First-principles data

crystal & symmetry & system & expt. & theory & remark & calculated electronic band gap [eV] \\
\hline
BaAsF & Cmcm, no. 63 & -1% equibiaxial strain in (001) & - & r2SCAN+SOC & - & 0.00 \\
YVOSe$_2$ & C2/m, no. 12 & at a pressure of 2.5 GPa & - & hybrid DFT (HSE06) & doubtful & 0.39 \\
Li3Sc3RhO8 & R-3m & - & - & hybrid DFT (HSE06) & - & 1.75 \\
hexagonal Rb$_2$MnF$_6$ & - & - & - & hybrid DFT (HSE06) & - & 5.78 \\
Li$_2$VF$_4$ & Imma, no. 74 & - & - & hybrid DFT (HSE06) & - & 4.52 \\
orthorhombic GeS & Pnma, no. 62 & cell and ions relaxed in r2SCAN+rVV10 & band gap 1.7 eV (approximate value) & G₀W₀@PBE & - & 1.68 \\
CsIn$_2$Cl$_3$ & Pmc2$_1$, no. 26 & - & - & hybrid DFT (HSE06) & - & 2.27 \\
ScBiSb$_2$Se$_2$Te$_4$ & Pm, no. 6 & biaxially strained by +1.5% in the (010) plane, cell otherwise fixed & - & rVV10 & - & 0.55 \\